Tl2AgF6 (space group P42/mnm) by r2SCAN meta-GGA → spectral reflectance R(λ) at 450 nm 2 %, spectral reflectance R(λ) at 550 nm 12 %, spectral reflectance R(λ) at 633 nm 7 %, spectral reflectance R(λ) at 650 nm 7 %